DFT results

Compound & Space group & Case & Functional & Result \\
\hline
Sr2ZnN2 & #139 & with the lattice vectors of Ca2ZnN2 & DFT-PBEsol & nearest-neighbor distance averaged over all atoms 2.061 Å; ⟨d⟩ from the Sr site to its 5 NNs 2.504 Å \\
(010)-oriented TaW surface & #65 & 11.6 Å thick film & DFT-PBE & DOS near EF (about ±0.2 eV) 0.808 states/eV per atom \\
Ti2CN & #160 & - & DFT-PBEsol & electron-phonon resistivity at 300 K 16.8 micro-ohm cm \\
Li4Mn3CrO8 & #12 & - & r2SCAN+U & E_f -2.21 eV atom⁻¹ \\